Simulation summary

| formula | space group | functional | result |
|---|---|---|---|
| monoclinic Li2Sn(OH)6 | No. 14 | DFT-r2SCAN | electron–LO-phonon coupling constant α_e 2.03; polaron binding energy E_pol (electron) 155 meV; polaronic electron mass 0.74 mₑ; Fröhlich coupling constant α for holes 7.34; average longitudinal optical (LO) phonon energy 74 meV |
| tetragonal KAgSe | No. 129 | r2SCAN+rVV10 and r2SCAN | electron–LO-phonon coupling constant α_e 1.18; polaron binding energy E_pol (electron) 21 meV; polaronic electron mass 0.22 mₑ; Fröhlich coupling constant α for holes 2.87; h⁺ polaron binding energy 54 meV |
| orthorhombic YAlGeO5 | No. 55 | DFT-r2SCAN | electron–LO-phonon coupling constant α_e 1.78; polaron binding energy E_pol (electron) 144 meV; polaronic electron mass 0.71 mₑ; average longitudinal optical (LO) phonon energy 79 meV |
| cubic YOF | F-43m | DFT-r2SCAN | electron–LO-phonon coupling constant α_e 4.63; polaron binding energy E_pol (electron) 337 meV; polaronic electron mass 6.9 mₑ; average longitudinal optical (LO) phonon energy 68 meV |